1. Ni2TaSn [No. 194]: r2SCAN meta-GGA imaginary part of the interband dielectric function at 3 eV 21, imaginary part of the interband dielectric function at 5 eV 11
2. HfTi2Fe3 [P4/mmm]: r2SCAN meta-GGA theoretical band gap with SOC 0.00 eV
3. AgZn6AlTe2S6 [Cm]: r2SCAN meta-GGA magnetization M 0.00 μB/atom
4. NaLiCaBr4 [Imma]: r²SCAN+rVV10 mean atomic volume 28.4 Å3/atom